We ran r2SCAN+rVV10 on NiZrTe₂ [Cmce] and found that its ρλ product along the least favorable axis is 147 ×10⁻¹⁶ Ω m².
We ran r²SCAN on neutral H at an interstitial site (Hᵢ) in Hf₂SnGeO₈ [P2/m] (24 atoms per supercell, pure elements as reference) and found that its E_form is 1.3 eV.
When PbSnC₄N₂H₁₆I₆ [P1] is calculated with optB86b-vdW, the density is 3.74 g/cm3 and the signed distance to the hull of all other phases (positive above) is 39 meV/atom.
We ran r²SCAN on CrAu₂ [Pnma] (remark: not the ground state) and found that its magnetization M is 1.4 Bohr magnetons per atom.
We ran r²SCAN on Y₂Pd₂O₇ [Fd-3m] and found that its cV(298 K) is 0.408 kJ/(kg K).
We ran r2SCAN+rVV10 on amorphous Sb31Se56S13 (remark: a learned potential made the glass) and found that its harmonic cV at 100 K is 0.213 kJ/(kg K), its harmonic cV at 150 K is 0.247 kJ/(kg K), its harmonic cV at 200 K is 0.263 kJ/(kg K), its harmonic cV at 250 K is 0.272 kJ/(kg K), its harmonic cV at room temperature is 0.277 kJ/(kg K) and its harmonic cV at 400 K is 0.282 kJ/(kg K).
When 6H-zinc sulphide is calculated with r²SCAN, the αa (300 K) is 7.2 ×10⁻⁶ K⁻¹, the coefficient of linear thermal expansion (CLTE) parallel to b at room temperature is 7.2 ×10⁻⁶ K⁻¹ and the coefficient of thermal expansion (CTE) in the c direction at room temperature is 7.0 ×10⁻⁶ K⁻¹. When ZnS (hexagonal, P63mc) is measured, the linear thermal expansion coefficient is 6.5 10⁻⁶/K (in the basal plane). When ZnS (α (hexagonal), P63mc) is measured, the linear thermal expansion coefficient is 4.59 10⁻⁶/K (single crystal, along c).
We ran r2SCAN + SOC on ordered Mg₀.₂Cd₀.₈Te [I-4m2] and found that its undoped electrical conductivity over relaxation time along the a axis at 900 K is 0.0019 ×10¹⁸ per Ω m s and its intrinsic electrical conductivity in the c direction divided by the relaxation time at 900 K is 0.0016 ×10¹⁸ per Ω m s.
When Hg₂P₂O₇·2H₂O [P-1] is calculated with r²SCAN, the E_above_hull is 5 meV/atom, the cohesive energy is 3.97 eV/atom, the density is 5.34 g/cm3 and the ΔHf (incl. SOC) is -1.463 eV/atom.
When Co at an interstitial site (Coᵢ) in a-Si₃₆.₃₆O₄₅.₄₅N₁₈.₁₈ (mean across sites) is calculated with HSE (remark: this method failed its lab check in oxides; a learned potential made the glass; HSE06 spreads holes too much in silica), the trap level Et − Ev (+2/+1) is 1.13 eV, the trap depth Ec − Et (+2/+1) is 4.32 eV, the trap level Et − Ev (+1/0) is 3.01 eV and the trap depth Ec − Et (+1/0) is 2.44 eV.
When MnIn₂GeO₆ [R3] is calculated with r²SCAN, the largest on-site spin moment is 4.291 μB.
When AlWO₄ [P2₁/c] is calculated with r2SCAN+U, the E_above_hull is 51 meV/atom and the density is 7.50 g/cm3. Measurements on AlWO4 (C2/m) find a density of 7.69 g/cm³ (single crystal).
When Ag₃GaAl₄ [Pmn2₁] is calculated with r²SCAN, the free-carrier plasma frequency is 5.15 eV, the RMS Fermi velocity is 7.26 ×10⁵ m/s, the figure of merit ρ0λ is 14.3 ×10⁻¹⁶ Ω m², the minimum plasma frequency is 4.75 eV, the highest plasma frequency ωp in any direction is 5.67 eV and the ρλ product along the best axis is 12.4 ×10⁻¹⁶ Ω m².
When Y₂Zr₄Zn₃N₃ [C2/c] is calculated with r²SCAN, the EFG Vzz (Y) is 4.99 ×10²¹ V/m² and the quadrupole asymmetry parameter for yttrium is 0.09.
When Hf₂FeCoRh₂Al₂ [P-4m2] is calculated with r²SCAN, the EFG Vzz (Co) is 0.45 ×10²¹ V/m², the quadrupole asymmetry parameter for cobalt is 0.00, the magnitude of CQ(Co) is 4.61 MHz, the frequency of the uppermost Co NQR line is 0.989 MHz, the EFG Vzz (Al) is 0.20 ×10²¹ V/m² and the quadrupole asymmetry parameter for aluminum is 0.91.
When the (001) surface plane of Ta₂VO₆ [P4₂/mnm] (terminated by half a plane of VO₂ over TaO₂, from the bulk band edges) is calculated with r2SCAN+U, the VBM depth below vacuum is 4.2 eV.
We ran r2SCAN+rVV10 on C₁₆H₂₀CoN₁₄ [P-1] and found that its E_above_hull is 207 meV/atom, its cohesive energy is 4.75 eV/atom and its density is 1.73 g/cm3.
When KAlGeO4 [P63] is calculated with r²SCAN, the average Bader volume per K atom is 20.1 Å³, the average Bader volume per Al atom is 3.5 Å³, the average Bader volume per Ge atom is 7.8 Å³ and the average Bader volume per O atom is 18.2 Å³.
We ran r²SCAN on RaPdPoO₆ [P312] and found that its average volume per atom is 17 Å3/atom.
When RbFe₂AuBr₈ [P-1] is calculated with r2SCAN+U+rVV10, the theoretical band gap is 1.5 eV.
We ran r²SCAN on ZnZr₆N₃ [P2₁/m] and found that its lowest E_f (antisite pair) is 3.39 eV.
We ran r²SCAN on Ca₆Au₂In [Immm] and found that its free-carrier plasma frequency is 2.23 eV, its RMS Fermi velocity is 3.11 ×10⁵ m/s, its figure of merit ρ0λ is 34.6 ×10⁻¹⁶ Ω m², its minimum plasma frequency is 1.70 eV, its highest plasma frequency ωp in any direction is 2.79 eV and its ρλ product along the best axis is 25.2 ×10⁻¹⁶ Ω m².
We ran r2SCAN+rVV10 on silver tetrafluoroaurate [C2/c] and found that its average Bader volume per Ag atom is 17.9 Å³, its average Bader volume per Au atom is 16.1 Å³ and its average Bader volume per F atom is 11.8 Å³.
When the (101) surface plane of ordered Fe₃Ge₀.₅Si₀.₅ [P4/mmm] (terminated by half a plane of Fe over GeSi, 2 Fe and 2 Fe) is calculated with r²SCAN, the work function φ is 4.2 eV.
When BiHg₃Se₄Br [P6₃mc] is calculated with r²SCAN, the optical dielectric constant calculated with r2SCAN is 9.15.
We ran HSE on CuFe₂HfC₂O₄F₁₂ [C2/c] and found that its theoretical band gap is 4.4 eV.
We ran r²SCAN on Sc₂Zn₁₅Al₂ [R-3m] and found that its formation energy is -0.2 eV/atom.
We ran r2SCAN+rVV10 on GaSnON [Pca2₁] (at T = 600 K) and found that its third-order force as a percentage of the second-order force for classical thermal displacements is 22, its percent 4-phonon contribution to τ⁻¹ of heat-carrying phonons is 7 and its percentage of lattice thermal conductivity from wave-like tunnelling is 1.
We ran HSE06 + SOC on p-type carriers in AuInSe₂ [I-42m] and found that its S (900 K, doping 1e+18 cm⁻³) is 730 μV/K, its S (900 K, doping 1e+19 cm⁻³) is 532 μV/K, its S (900 K, doping 1e+20 cm⁻³) is 335 μV/K and its S (900 K, doping 1e+21 cm⁻³) is 145 μV/K.
We ran r²SCAN on SrSnTa₂O₇ [I-4m2] and found that its O 2p PDOS per atom integrated over occupied states is 5.0 and its DOS-weighted average of E − E_VBM over occupied O 2p states is -4.36 eV.
When Cs₃InAs₂ [Ibam] is calculated with HSE, the theoretical band gap is 1.2 eV.
When Ca₂NiTiO₆ [R-3] is calculated with r2SCAN+U, the EFG Vzz (O) is 11.5 ×10²¹ V/m², the quadrupole asymmetry parameter for oxygen is 0.10, the magnitude of CQ(O) is 7.14 MHz and the frequency of the uppermost O NQR line is 2.14 MHz.